ScRuPdSn (F-43m) / r2SCAN / reflectance at a wavelength of 450 nm: 44 % / reflectance at a wavelength of 550 nm: 44 % / reflectance at a wavelength of 633 nm: 44 % / reflectance at a wavelength of 650 nm: 45 %
Sr4Rh2Zn3 (C2/m) / r2SCAN / reflectance at a wavelength of 450 nm: 44 % / reflectance at a wavelength of 550 nm: 48 % / reflectance at a wavelength of 633 nm: 49 % / reflectance at a wavelength of 650 nm: 50 %
HfPt6Sb (P4/mmm) / r2SCAN / reflectance at a wavelength of 450 nm: 56 % / reflectance at a wavelength of 550 nm: 56 % / reflectance at a wavelength of 633 nm: 55 % / reflectance at a wavelength of 650 nm: 55 %
Mn2Fe4GeSi (P-4m2) / r2SCAN / reflectance at a wavelength of 450 nm: 50 % / reflectance at a wavelength of 550 nm: 52 % / reflectance at a wavelength of 633 nm: 53 % / reflectance at a wavelength of 650 nm: 53 %
La4GeP2S (P2/m) / r2SCAN+rVV10 / reflectance at a wavelength of 450 nm: 31 % / reflectance at a wavelength of 550 nm: 29 % / reflectance at a wavelength of 633 nm: 32 % / reflectance at a wavelength of 650 nm: 32 %
YMgPtZn (F-43m) / r2SCAN / reflectance at a wavelength of 450 nm: 28 % / reflectance at a wavelength of 550 nm: 43 % / reflectance at a wavelength of 633 nm: 69 % / reflectance at a wavelength of 650 nm: 71 %
Pr3Pt4 (R-3) / r2SCAN / reflectance at a wavelength of 450 nm: 49 % / reflectance at a wavelength of 550 nm: 51 % / reflectance at a wavelength of 633 nm: 55 % / reflectance at a wavelength of 650 nm: 55 %
W3Ru (Pm-3n) / r2SCAN / reflectance at a wavelength of 450 nm: 63 % / reflectance at a wavelength of 550 nm: 61 % / reflectance at a wavelength of 633 nm: 62 % / reflectance at a wavelength of 650 nm: 62 %
ZrTa8Nb2 (C2/m) / r2SCAN / reflectance at a wavelength of 450 nm: 44 % / reflectance at a wavelength of 550 nm: 40 % / reflectance at a wavelength of 633 nm: 56 % / reflectance at a wavelength of 650 nm: 61 %
PdInGa4 (I4/mcm) / r2SCAN / reflectance at a wavelength of 450 nm: 73 % / reflectance at a wavelength of 550 nm: 71 % / reflectance at a wavelength of 633 nm: 73 % / reflectance at a wavelength of 650 nm: 73 %
La2Pd2In (Immm) / r2SCAN / reflectance at a wavelength of 450 nm: 41 % / reflectance at a wavelength of 550 nm: 51 % / reflectance at a wavelength of 633 nm: 55 % / reflectance at a wavelength of 650 nm: 55 %
gold(I) phosphide (Au3P) (Pmmn) / r2SCAN / reflectance at a wavelength of 450 nm: 54 % / reflectance at a wavelength of 550 nm: 62 % / reflectance at a wavelength of 633 nm: 60 % / reflectance at a wavelength of 650 nm: 60 %
ZrZnInGa (Pmmm) / r2SCAN / reflectance at a wavelength of 450 nm: 60 % / reflectance at a wavelength of 550 nm: 59 % / reflectance at a wavelength of 633 nm: 56 % / reflectance at a wavelength of 650 nm: 54 %
Tm3Ni6Ga2 (Im-3m) / r2SCAN / reflectance at a wavelength of 450 nm: 53 % / reflectance at a wavelength of 550 nm: 66 % / reflectance at a wavelength of 633 nm: 70 % / reflectance at a wavelength of 650 nm: 70 %
SrSb (P-62m) / r2SCAN+rVV10 / reflectance at a wavelength of 450 nm: 42 % / reflectance at a wavelength of 550 nm: 40 % / reflectance at a wavelength of 633 nm: 40 % / reflectance at a wavelength of 650 nm: 39 %
Pd2AuGa4 (C2/m) / r2SCAN / reflectance at a wavelength of 450 nm: 59 % / reflectance at a wavelength of 550 nm: 59 % / reflectance at a wavelength of 633 nm: 64 % / reflectance at a wavelength of 650 nm: 64 %
La2Au3Ga (Imm2) / r2SCAN / reflectance at a wavelength of 450 nm: 41 % / reflectance at a wavelength of 550 nm: 51 % / reflectance at a wavelength of 633 nm: 50 % / reflectance at a wavelength of 650 nm: 51 %
Sr2AuSi3 (Fmmm) / r2SCAN / reflectance at a wavelength of 450 nm: 45 % / reflectance at a wavelength of 550 nm: 42 % / reflectance at a wavelength of 633 nm: 39 % / reflectance at a wavelength of 650 nm: 39 %
Pd6Cu2Ga (Fmmm) / r2SCAN / reflectance at a wavelength of 450 nm: 54 % / reflectance at a wavelength of 550 nm: 59 % / reflectance at a wavelength of 633 nm: 63 % / reflectance at a wavelength of 650 nm: 64 %
La2Rh4PdAs3 (P-4m2) / r2SCAN / reflectance at a wavelength of 450 nm: 45 % / reflectance at a wavelength of 550 nm: 47 % / reflectance at a wavelength of 633 nm: 51 % / reflectance at a wavelength of 650 nm: 52 %
Ca2NiSn3 (Fmmm) / r2SCAN / reflectance at a wavelength of 450 nm: 44 % / reflectance at a wavelength of 550 nm: 43 % / reflectance at a wavelength of 633 nm: 48 % / reflectance at a wavelength of 650 nm: 49 %
Mg2Pd8As (P4/mmm) / r2SCAN / reflectance at a wavelength of 450 nm: 56 % / reflectance at a wavelength of 550 nm: 60 % / reflectance at a wavelength of 633 nm: 62 % / reflectance at a wavelength of 650 nm: 62 %
Hf2BiAs (R3m) / r2SCAN / reflectance at a wavelength of 450 nm: 48 % / reflectance at a wavelength of 550 nm: 51 % / reflectance at a wavelength of 633 nm: 50 % / reflectance at a wavelength of 650 nm: 50 %
La2IrZn3 (Cm) / r2SCAN / reflectance at a wavelength of 450 nm: 53 % / reflectance at a wavelength of 550 nm: 51 % / reflectance at a wavelength of 633 nm: 59 % / reflectance at a wavelength of 650 nm: 60 %
Zr6GaSn (Pm-3) / r2SCAN / reflectance at a wavelength of 450 nm: 54 % / reflectance at a wavelength of 550 nm: 58 % / reflectance at a wavelength of 633 nm: 60 % / reflectance at a wavelength of 650 nm: 60 %
Mg2ZrPd2 (Cmmm) / r2SCAN / reflectance at a wavelength of 450 nm: 51 % / reflectance at a wavelength of 550 nm: 55 % / reflectance at a wavelength of 633 nm: 59 % / reflectance at a wavelength of 650 nm: 63 %
Fe6NiIr (Cmmm) / r2SCAN / reflectance at a wavelength of 450 nm: 53 % / reflectance at a wavelength of 550 nm: 55 % / reflectance at a wavelength of 633 nm: 56 % / reflectance at a wavelength of 650 nm: 57 %
Ba2Al4Ge3Si (P-4m2) / r2SCAN / reflectance at a wavelength of 450 nm: 58 % / reflectance at a wavelength of 550 nm: 53 % / reflectance at a wavelength of 633 nm: 51 % / reflectance at a wavelength of 650 nm: 51 %
LaAu5Al2 (Immm) / r2SCAN / reflectance at a wavelength of 450 nm: 54 % / reflectance at a wavelength of 550 nm: 65 % / reflectance at a wavelength of 633 nm: 71 % / reflectance at a wavelength of 650 nm: 72 %
Hf4ON (I41md) / r2SCAN / reflectance at a wavelength of 450 nm: 43 % / reflectance at a wavelength of 550 nm: 40 % / reflectance at a wavelength of 633 nm: 43 % / reflectance at a wavelength of 650 nm: 43 %
La2GaSi (Amm2) / r2SCAN / reflectance at a wavelength of 450 nm: 50 % / reflectance at a wavelength of 550 nm: 47 % / reflectance at a wavelength of 633 nm: 47 % / reflectance at a wavelength of 650 nm: 47 %
NaAg4Br6 (Amm2) / r2SCAN+rVV10 / reflectance at a wavelength of 450 nm: 11 % / reflectance at a wavelength of 550 nm: 8 % / reflectance at a wavelength of 633 nm: 6 % / reflectance at a wavelength of 650 nm: 5 %